First-principles data

1. AlCuTeS in Cc, No. 9, T/K = 300: r²SCAN median mean free path (MFP) of heat-conducting phonons 200 nm, median group velocity of heat-carrying phonons 2.5 km/s, median lifetime of heat-carrying phonons 68 ps
2. beta-Si3N4, T/K = 300: r²SCAN median mean free path (MFP) of heat-conducting phonons 240 nm, median group velocity of heat-carrying phonons 5.8 km/s, median lifetime of heat-carrying phonons 42 ps
3. calcium gallium sulfide CaGa2S4 in Cccm, No. 66, T/K = 600: r²SCAN median mean free path (MFP) of heat-conducting phonons 8.9 nm, median group velocity of heat-carrying phonons 2.7 km/s, median lifetime of heat-carrying phonons 3.0 ps
4. cadmium tin arsenide Cd2SnAs4 in Pnma, No. 62, T/K = 600: r²SCAN+rVV10 median mean free path (MFP) of heat-conducting phonons 44 nm, median group velocity of heat-carrying phonons 1.6 km/s, median lifetime of heat-carrying phonons 27 ps